DFT results

HISS run on Ba1 Ge1 Rh1 Sr1 [R3m] finished: volume of the conventional unit cell (hexagonal axes) = 420.0 Å³, number of atoms in the cell = 12, volume per atom = 35.00 Å³
r2SCAN meta-GGA run on Al3 In3 N5 Sb1 [Cm] finished: cell volume V = 361.4 Å³, number of atoms in the cell = 24, volume per atom = 15.06 Å³
r²SCAN+SOC run on C2 Nb3 [R-3c] finished: unit-cell volume (hexagonal axes) = 390.4 Å³, number of atoms in the cell = 30
r2SCAN meta-GGA run on CeRuC2 [Amm2] finished: unit cell volume (Z = 2) = 112.4 Å³